{"compound": "Li3Y2AsP2", "space_group": "R3m", "method": "r2SCAN", "unit cell volume (hexagonal axes) [Å³]": 438.0, "number of formula units Z": 3}
{"compound": "VCrAlB2", "space_group": "Cmcm, no. 63", "method": "PBEsol", "unit cell volume (Z = 4) [Å³]": 192.8}
{"compound": "Fr3RbCu3Ag", "space_group": "Fmmm, no. 69", "method": "HSE06", "conventional cell volume [Å³]": 2859, "number of formula units Z": 8, "volume per atom [Å³]": 44.67}
{"compound": "InAl3As2P2", "space_group": "P3m1, no. 156", "method": "r2SCAN", "cell volume V (8 atoms) [Å³]": 183.4, "volume per atom [Å³]": 22.93}